First-principles data

Crystal & Symmetry & System & Functional & Remark & ΔE_sub [eV] \\
\hline
Hf3Si2 & P4/mbm & Sn substituting for Si, 1 in 12 & r2SCAN+D3(BJ)+SOC & doubtful: it includes the strain energy of another functional's geometry & 1.64 \\
chalcopyrite CuGaS2 & - & Fe_Ga, substitution level 1/8 & DFT-HSE06 & doubtful: it includes the strain energy of another functional's geometry & 0.75 \\
ordered Ta0.75Nb0.25Co2 & P-4m2, tetragonal & Mo_Ta (next to 12 Co and 4 Ta), substitution level 1/6 & PET-OMat-S (machine-learned potential) & - & 0.70 \\
La2Ni3AlGe4 & C222, orthorhombic & In_Ge (site 1 of 3), substitution level 1/12 & DFT-r2SCAN & - & 0.75 \\
Nb2CuZn3 & P63/mmc & Al substituting for Zn, 1 in 18 & DFT-HSE06 & - & -0.95 \\
ZrNb3C3 & R3m & Hf substituting for Zr, 1 in 4 & DFT-r2SCAN & - & -0.07 \\
Pd3CuSe6 & R3, rhombohedral & Fe_Pd (site 1 of 3), substitution level 1/12 & r2SCAN+rVV10 & doubtful & 0.55 \\
CaIn2Te4 & Cccm & Br substituting for Te (site 2 of 2), 1 in 16 & DFT-r2SCAN & - & -0.27 \\
LaAg9Zn3 & P-1, triclinic & Cd_Ag (10-fold site), substitution level 1/18 & N12 & doubtful: it includes the strain energy of another functional's geometry & -0.04 \\
Cs2PbGeBr6 & I4/mmm, tetragonal & I_Br, substitution level 1/18 & rev-vdW-DF2 & doubtful: it includes the strain energy of another functional's geometry & 0.52 \\
CdInAlSe4 & I-4 & Cl substituting for Se, 1 in 20 & DFT-HSE06 & doubtful: it includes the strain energy of another functional's geometry & 0.59 \\
LaRh6Sn4 & P-6m2, hexagonal & Sb_Sn (9-fold site), substitution level 1/12 & DFT-HSE06 & - & -0.55 \\